Calculations on Ca3YTi4O12 (Pm) with r2SCAN+U yield a d(log moment)/d(log volume) of 0.54 and a K of 194 GPa.